Computed values

[DFT (r2SCAN)] Ta2Mo3C2N3 (#156): cell volume = 105.1 Å³, number of atoms in the cell = 10, volume per atom = 10.51 Å³
[SCAN] CaB2PtO6 (#148): unit cell volume (hexagonal axes) = 318.3 Å³, number of atoms in the cell = 30, volume per atom = 10.61 Å³
[DFT (r2SCAN)] Ca3La3Sb4 (P4/nmm): conventional cell volume (20 atoms) = 664.8 Å³
[DFT-PBEsol] beta-Ga2O3 (#12): volume of the conventional unit cell = 211.2 Å³, number of atoms in the cell = 20